Simulation summary

Ca2Cs2TeO6 in R-3, #148, (0001) surface; r²SCAN; specific surface energy 0.20 J m⁻²